Calculated properties

* YPt4In in F-43m: DFT-r2SCAN average net Bader charge per Y atom 1.85 e, average net Bader charge per Pt atom -0.63 e, average net Bader charge per In atom 0.69 e
* Zr2MnAl3 in P6_3/mmc: DFT-r2SCAN average net Bader charge per Zr atom 1.06 e, average net Bader charge per Mn atom -0.94 e, average net Bader charge per Al atom -0.39 e